Simulation summary

## AgAlP$_2$S$_6$ (space group C2, monoclinic)
r2SCAN+rVV10 results
E$_{hull}$: 0.0 meV per atom
cohesive energy per atom: 3.78 eV/atom
mass density: 3.18 g/cm³

## SrCd$_2$Sb$_2$ (space group P$\bar{3}$m1, trigonal)
r2SCAN+rVV10 results
E$_{hull}$: 0.0 meV per atom
cohesive energy per atom: 2.68 eV/atom
mass density: 6.11 g/cm³
SOC-corrected formation energy: -0.637 eV/atom